* K2FeGeTe4 (space group I-42m, tetragonal): r²SCAN+rVV10 site moments (Fe) 3.43 μB, site moments (Te) 0.04 μB
* Cs2Te5 (space group C2/m): PET-MAD-S 1.6 (machine-learned potential) bulk modulus 14 GPa